{"compound": "Ta3Fe8In", "space_group": "P3m1", "method": "r²SCAN", "slope of ln(magnetic moment) vs. ln(volume)": 1.28, "B [GPa]": 174}
{"compound": "YHfRhIr", "space_group": "F-43m", "method": "r²SCAN", "real relative permittivity (n² − k²) at 633 nm": -5.0, "absorptive part ε_2 of the complex permittivity for 633 nm light": 10}